DFT results

With r2SCAN, we obtain for yttrium manganese ruthenium carbide (YMnRuC₂) [No. 119] a second-order elastic constant C11 of 288 GPa, a second-order elastic constant C12 of 125 GPa, a second-order elastic constant C13 of 94.4 GPa, a second-order elastic constant C33 of 226 GPa, a second-order elastic constant C44 of 17.7 GPa and a second-order elastic constant C66 of 146 GPa.